Simulation summary

La$_4$ScGa$_5$ (P4/mmm, no. 123) was studied in DFT-r2SCAN, where its E above hull equals 76 meV/atom, its cohesive energy (E$_{coh}$) equals 4.01 eV per atom, its DOS(E$_F$) equals 0.45 per eV per atom, its unrenormalised electronic heat capacity coefficient equals 10.6 mJ/(mol K²) and its mass density equals 6.29 g cm⁻³. Within DFT-r2SCAN, Rh$_2$GaSi (P4/mmm, no. 123) is found to have an E above hull of 84 meV/atom, a cohesive energy (E$_{coh}$) of 5.30 eV per atom, a DOS(E$_F$) of 0.31 per eV per atom, an unrenormalised electronic heat capacity coefficient of 2.92 mJ/(mol K²) and a mass density of 9.49 g cm⁻³. Within DFT-r2SCAN, MnHf$_4$S$_8$ (R$\bar{3}$m, no. 166) is found to have an E above hull of 18 meV/atom, a cohesive energy (E$_{coh}$) of 5.69 eV per atom, a DOS(E$_F$) of 0.28 per eV per atom, an unrenormalised electronic heat capacity coefficient of 8.6 mJ/(mol K²), a mass density of 6.25 g cm⁻³ and a formation energy with SOC of -1.664 eV per atom. Sc$_3$AsTe$_3$ (P6$_3$/m, no. 176) was studied in r2SCAN+rVV10, where its E above hull equals 80 meV/atom, its cohesive energy (E$_{coh}$) equals 4.73 eV per atom, its DOS(E$_F$) equals 0.06 per eV per atom, its unrenormalised electronic heat capacity coefficient equals 0.98 mJ/(mol K²), its mass density equals 4.65 g cm⁻³ and its formation energy with SOC equals -1.404 eV per atom. Within DFT-r2SCAN, Ti$_3$NSe$_3$ (P2$_1$/m, no. 11) is found to have an E above hull of 107 meV/atom, a cohesive energy (E$_{coh}$) of 5.19 eV per atom, a DOS(E$_F$) of 0.36 per eV per atom, an unrenormalised electronic heat capacity coefficient of 5.95 mJ/(mol K²) and a mass density of 5.46 g cm⁻³. CrPd12Sn3 (P4/mmm) was studied in DFT-r2SCAN, where its E above hull equals 15 meV/atom, its cohesive energy (E$_{coh}$) equals 4.30 eV per atom, its DOS(E$_F$) equals 0.55 per eV per atom, its unrenormalised electronic heat capacity coefficient equals 20.6 mJ/(mol K²), its mass density equals 11.13 g cm⁻³ and its formation energy with SOC equals -0.395 eV per atom. Within DFT-r2SCAN, Ca2NiIn8 (P4/mmm) is found to have an E above hull of 24 meV/atom, a cohesive energy (E$_{coh}$) of 2.90 eV per atom, a DOS(E$_F$) of 0.41 per eV per atom, an unrenormalised electronic heat capacity coefficient of 10.7 mJ/(mol K²) and a mass density of 6.73 g cm⁻³. Within DFT-r2SCAN, Cu$_6$OF$_{11}$ (Amm2, no. 38) is found to have an E above hull of 52 meV/atom, a cohesive energy (E$_{coh}$) of 3.67 eV per atom, a DOS(E$_F$) of 0.13 per eV per atom, an unrenormalised electronic heat capacity coefficient of 5.6 mJ/(mol K²) and a mass density of 4.79 g cm⁻³. Ti$_5$Ta$_5$Si$_6$ (Amm2, no. 38) was studied in DFT-r2SCAN, where its E above hull equals 34 meV/atom, its cohesive energy (E$_{coh}$) equals 6.40 eV per atom, its DOS(E$_F$) equals 0.70 per eV per atom, its unrenormalised electronic heat capacity coefficient equals 26.6 mJ/(mol K²), its mass density equals 8.88 g cm⁻³ and its formation energy with SOC equals -0.708 eV per atom. Within DFT-r2SCAN, Fe$_3$Ni$_7$ (C2/m, no. 12) is found to have an E above hull of 14 meV/atom, a cohesive energy (E$_{coh}$) of 4.77 eV per atom, a DOS(E$_F$) of 0.60 per eV per atom, an unrenormalised electronic heat capacity coefficient of 14.2 mJ/(mol K²) and a mass density of 8.78 g cm⁻³. TiCrNi$_6$ (P$\bar{6}$m2, no. 187) was studied in DFT-r2SCAN, where its E above hull equals 34 meV/atom, its cohesive energy (E$_{coh}$) equals 4.71 eV per atom, its DOS(E$_F$) equals 0.94 per eV per atom, its unrenormalised electronic heat capacity coefficient equals 17.76 mJ/(mol K²) and its mass density equals 8.39 g cm⁻³. Within DFT-r2SCAN, Y$_5$Ag$_4$Zn (P4/mmm, no. 123) is found to have an E above hull of 0.0 meV/atom, a cohesive energy (E$_{coh}$) of 3.69 eV per atom, a DOS(E$_F$) of 0.60 per eV per atom, an unrenormalised electronic heat capacity coefficient of 14.2 mJ/(mol K²) and a mass density of 6.63 g cm⁻³. Tm$_2$RuB$_6$ (Pbam, no. 55) was studied in DFT-r2SCAN, where its E above hull equals 0.0 meV/atom, its DOS(E$_F$) equals 0.09 per eV per atom, its unrenormalised electronic heat capacity coefficient equals 1.80 mJ/(mol K²) and its mass density equals 9.00 g cm⁻³. Zr$_2$CuAl (Amm2, no. 38) was studied in DFT-r2SCAN, where its E above hull equals 83 meV/atom, its cohesive energy (E$_{coh}$) equals 5.01 eV per atom, its DOS(E$_F$) equals 1.05 per eV per atom, its unrenormalised electronic heat capacity coefficient equals 9.88 mJ/(mol K²) and its mass density equals 6.07 g cm⁻³. Within DFT-r2SCAN, Er$_{12}$Re$_5$C$_{15}$ (P$\bar{6}$2m, no. 189) is found to have an E above hull of 31 meV/atom, a DOS(E$_F$) of 0.19 per eV per atom, an unrenormalised electronic heat capacity coefficient of 14.7 mJ/(mol K²), a mass density of 10.55 g cm⁻³, a total moment (4f moments not included) of 0.67 μB per formula unit and a formation energy with SOC of -0.529 eV per atom. NiGe (P6$_3$/mmc, no. 194) was studied in DFT-r2SCAN, where its E above hull equals 28 meV/atom, its cohesive energy (E$_{coh}$) equals 4.50 eV per atom, its DOS(E$_F$) equals 0.44 per eV per atom, its unrenormalised electronic heat capacity coefficient equals 2.08 mJ/(mol K²) and its mass density equals 7.93 g cm⁻³.